TlSO3F (space group Pnma) was studied in r²SCAN, where its Pugh's ductility index (B/G) equals 2.99, its longitudinal wave velocity equals 2.57 km/s, its transverse elastic wave velocity vt equals 1.24 km/s, its average sound speed v_avg equals 1.39 km/s, its Debye characteristic temperature equals 164 K and its κL,min equals 0.44 W/(m K).

Within GGA-PBEsol, K5As4 (space group P21/c) is found to have an incompressibility of 13 GPa.

Within PBE0, O on F's site next to Y on Ca's site in CaF2 (space group Fm-3m) is found to have an Eb (> 0 is attractive) for O_F⁰ + Y_Ca⁺ -> (O_F–Y_Ca)⁺ of 0.08 eV and an Eb (> 0 is attractive) for O_F⁻ + Y_Ca⁺ -> (O_F–Y_Ca)⁰ of 1.12 eV.

Within DFT-LDA, Cu2MoBr6 (space group R-3) is found to have an electronic DOS in a window of about ±0.2 eV centered on the Fermi energy of 0.681 states/eV per atom, a spin polarisation near the Fermi level of 89.49 % and a max. atomic spin moment ms of 1.884 Bohr magnetons.

ordered ScAs0.5Sb0.5 (space group R-3m) was studied in GGA-PBEsol, where its V/N equals 22.1 Å3/atom.

Within r2SCAN + spin-orbit coupling, electrons in SrLaAl3O7 (space group Cmm2) is found to have a Seebeck coefficient α for a doping density of 1e+18/cm³ at 900 K of -559 uV/K, a Seebeck coefficient α for a doping density of 1e+19/cm³ at 900 K of -362 uV/K, a Seebeck coefficient α for a doping density of 1e+20/cm³ at 900 K of -177 uV/K and a Seebeck coefficient α for a doping density of 1e+21/cm³ at 900 K of -37 uV/K.

Within r2SCAN with HSE06 band edges, Ti vacancy in Ti3O3N2 (space group Cm) (site 2a at 0 0 0, in equilibrium with the phases into which the crystal would decompose) is found to have a formation energy (charge +2, Fermi level at VBM) of -0.04 eV, a formation energy (charge 0, Fermi level at VBM) of 4.29 eV, a formation energy (charge -1, Fermi level at VBM) of 6.21 eV, a formation energy (charge -3, Fermi level at VBM) of 10.25 eV and a formation energy (charge -4, Fermi level at VBM) of 11.53 eV.

Within SCAN+rVV10, the (11-20) surface of Cd3Zn2SeTe4 (space group R3m) (8.8 Å film) is found to have a surface IP of 5.56 eV.